First-principles data

Within DFT-r2SCAN, CuPt-ordered GaAs0.5P0.5 is found to have a vibrational entropy (50 K) of 5.4 J/(mol K), a vibrational entropy (100 K) of 17.6 J/(mol K), a vibrational entropy (200 K) of 40.6 J/(mol K), a vibrational entropy (298 K) of 57.6 J/(mol K), a vibrational entropy (600 K) of 90.6 J/(mol K) and a vibrational entropy (1000 K) of 115.6 J/(mol K).